- CaCuO<sub>2</sub> (P4/mmm), under 10 GPa pressure: PET-OMAD-S (machine-learned potential) wavenumber of the lowest-lying optical phonon at the Brillouin zone centre (negative if imaginary) 137.4 cm⁻¹
- Ba<sub>3</sub>CuO<sub>2</sub>F<sub>4</sub> (P2<sub>1</sub>/m): r2SCAN+rVV10 density 5.09 g/cm3, decomposition energy (negative if stable) 141 meV per atom, cohesive energy (E<sub>coh</sub>) 5.16 eV per atom
- Ta<sub>3</sub>Co (Pnma): PBE density 15.00 g/cm3, decomposition energy (negative if stable) 152 meV per atom, cohesive energy (E<sub>coh</sub>) 7.40 eV per atom, density of states at the Fermi energy 0.77 per eV per atom
- TiMo<sub>3</sub> (Fm-3m): r²SCAN density 8.96 g/cm3, decomposition energy (negative if stable) 36 meV per atom, cohesive energy (E<sub>coh</sub>) 5.50 eV per atom, density of states at the Fermi energy 0.79 per eV per atom
- antifluorite rubidium sulfide: PBE+D3(BJ) effective mass of electrons 0.34 mₑ
- YScP2O8 (I-4m2): LDA m<sub>h</sub>* (harmonic average over directions) 2.474 mₑ, Voigt–Reuss–Hill shear modulus 77.42 GPa, isotropic Young's modulus in the Voigt–Reuss–Hill (VRH) scheme 202.1 GPa, highest Γ-point phonon frequency of the simulation cell 1108 cm⁻¹, Poisson's ratio from the Hill-averaged bulk and shear moduli 0.305, isotropic aggregate V<sub>P</sub> 8.177 km/s
- RbCl<sub>5</sub> (I4/mmm): r2SCAN+rVV10 min ω<sub>opt</sub>(Γ) -25 cm⁻¹, highest Γ-point phonon frequency including LO–TO splitting 479 cm⁻¹
- CsAs<sub>2</sub>F<sub>7</sub> (P2/c): PBEsol density 3.46 g/cm3